Computed values

A Li-on-Ga substitution complexed with a Si-on-Ga substitution in gallium nitride was studied in HSE06 (remark: shallow levels aren't counted), where its highest stable charge state equals 1 e and its lowest stable charge state equals -1 e.
FeTaTi4 in C2/m, #12 was studied in r2SCAN, where its unsigned on-site spin magnetic moment (Ti, w/ SOC) equals 0.19 μB, its unsigned on-site spin magnetic moment (Fe, w/ SOC) equals 0.78 μB and its total spin magnetization with SOC equals 0.50 μB per formula unit.
Within HSE06 with spin–orbit coupling, Au2MgO4Pt in P2/m, #10 is found to have an undoped Seebeck coefficient at 600 K in the density-of-states scattering model of 503 uV/K and an undoped Seebeck coefficient at 900 K in the density-of-states scattering model of 340 uV/K.
Cu2IrNi in P4mm, #99 was studied in r2SCAN, where its CIE 1976 lightness equals 87, its colour parameter a* equals 0.00, its yellowness (b*) equals 5 and its CIELAB chroma equals 5.
AgCdLiSe4Si in I-4, #82 was studied in PBEsol (remark: without LO-TO splitting), where its maximum zone-center phonon frequency (no LO-TO splitting) equals 420 cm⁻¹.
A neutral O vacancy (4-fold site) in ordered Hf0.75Zr0.25O2 in P-42m, #111 (simulation box of 24 atoms) was studied in HSE06 (remark: doubtful: the result may have an error that comes from the set-up or the analysis), where its avg. 1NN radial relaxation around the defect (+ outward, − inward) equals -0.066 angstrom.
NiPt9V2 in P4/mmm, #123 was studied in r2SCAN, where its ΔH_f equals -0.4 eV atom⁻¹.
AlAuHfPd in F-43m, #216 was studied in MACE-MPA-0 (machine-learned potential), where its ΔH_f equals -0.7 eV atom⁻¹.
Within r2SCAN+rVV10, BrClNbS2 in P-1, #2 is found to have a slope of E_g versus pressure of -44.3 meV/GPa, a calculated band-gap deformation potential dE_g/d ln V of 1.04 eV, a calculated dE_g^dir/d ln V of 0.98 eV and a modulus of hydrostatic compression of 23.5 GPa.
Within RPA@r2SCAN, MgN2O8Sn in C2/m, #12 is found to have a ΔH_f of -0.7 eV atom⁻¹.
ordered PbS0.8Se0.2 in I4/mmm, #139 was studied in PET-OMAD-S (machine-learned potential), where its Hill shear modulus equals 24.45 GPa, its E_Hill equals 63.51 GPa, its c11 equals 85.17 GPa, its c12 equals 61.08 GPa, its c13 equals 11.67 GPa and its c33 equals 134.0 GPa.
Within HSE06 with spin–orbit coupling, holes in HgZn2S3 in Fdd2 is found to have a maximum PF/τ at 300 K of 14 ×10¹⁰ W/(m K² s), a maximum PF/τ at 600 K of 35 ×10¹⁰ W/(m K² s) and a maximum PF/τ at 900 K of 55 ×10¹⁰ W/(m K² s).
Within r2SCAN, AsSTh in P4/nmm, #129 is found to have an ε″ (interband, 3 eV) of 7.7 and an ε″ (interband, 5 eV) of 12.
IrRu2Ti3 in P4/mmm, #123 was studied in N12, where its mean density of states in a window of roughly ±0.2 eV centred on E_F equals 0.711 states/eV per atom.
Ca2Cu3Ga4 in Fmmm, #69 was studied in r2SCAN, where its V_zz(Ca) equals -1.65 ×10²¹ V/m², its Ca-site field-gradient asymmetry parameter equals 0.27, its modulus of the calcium nuclear quadrupole coupling e²Qq/h equals 1.63 MHz, its highest NQR transition frequency for Ca equals 0.346 MHz, its V_zz(Ga) equals -5.81 ×10²¹ V/m² and its Ga-site field-gradient asymmetry parameter equals 0.03.
Within vdW-DF2, the neutral F self-interstitial in matlockite-type BaFI in P4/nmm, #129 (simulation box of 24 atoms) (remark: doubtful) is found to have a total magnetic moment per cell of 0.333 μB and a maximum atom-resolved spin moment of 0.110 μB.
Ca12MgCu5 in Immm was studied in r2SCAN, where its ρλ along the worst axis equals 26.4 ×10⁻¹⁶ Ω m².
Os2Si2Zr in Pbcm, #57 was studied in r2SCAN, where its density equals 11.73 g/cm3, its energy above the lowest-energy combination of other phases equals 49 meV per atom, its cohesive energy equals 6.90 eV atom⁻¹ and its electronic DOS g(E_F) equals 0.32 per eV per atom.
ordered ScSBr0.5Cl0.5 in Pmm2, #25 was studied in r2SCAN+rVV10, where its E_hull equals 1 meV per atom, its cohesive energy equals 5.12 eV atom⁻¹ and its density equals 3.09 g/cm3.
Ca2Mg3Pd4 in Cmce, #64 was studied in r2SCAN, where its ΔH_f equals -0.6 eV atom⁻¹.
TiCo2Ga on a 4H-SiC (000-1) substrate was studied in r2SCAN, where its interface energy equals 2.33 J/m².
Within r2SCAN, Au5CaGa2 in Immm, #71 is found to have a modulus of the gallium nuclear quadrupole coupling e²Qq/h of 35.7 MHz and a highest NQR transition frequency for Ga of 18.1 MHz.
Within HSE06 with spin–orbit coupling, electrons in Sb2SeS2 in Pnma is found to have a Seebeck coefficient at 900 K and a carrier concentration of 1e+18 cm⁻³ of -325 uV/K, a Seebeck coefficient at 900 K and a carrier concentration of 1e+19 cm⁻³ of -480 uV/K, a Seebeck coefficient at 900 K and a carrier concentration of 1e+20 cm⁻³ of -294 uV/K and a Seebeck coefficient at 900 K and a carrier concentration of 1e+21 cm⁻³ of -100 uV/K.
Within r2SCAN, Mg3Pd2Ag3 in P-62m is found to have a modulus of the palladium nuclear quadrupole coupling e²Qq/h of 25.0 MHz, a highest NQR transition frequency for Pd of 7.50 MHz, a V_zz(Ag) of 4.75 ×10²¹ V/m² and an Ag-site field-gradient asymmetry parameter of 0.24.